{"formula": "tetragonal calcium tin sulfide (Ca3SnS4)", "sg": "P4/mmm, tetragonal", "xc": "PET-OMat-S (machine-learned potential)", "remark": "without LO-TO splitting", "highest Γ-point phonon frequency [cm-1]": 264}
{"formula": "α-BaZrF6", "xc": "HSE06", "calculated electronic band gap [eV]": 8.8}